First-principles data

Pd$_5$Sn$_2$ [Ibam], compare: mixture; LDA; volume in the local-density approximation 15.97 Å3/atom; formation energy in the local density approximation -0.522 eV atom⁻¹
Zr3Cd3O [Fd-3m], compare: mixture; LDA; volume in the local-density approximation 17.36 Å3/atom; formation energy in the local density approximation -0.977 eV atom⁻¹